First-principles data

formula & space group & method & bulk modulus B [GPa] \\
\hline
RbAsSe$_{2}$ & C2/c, #15 & r2SCAN+rVV10 & 16 \\
SnSi$_{4}$N$_{6}$ & P2$_{1}$/m, #11 & r2SCAN meta-GGA & 97 \\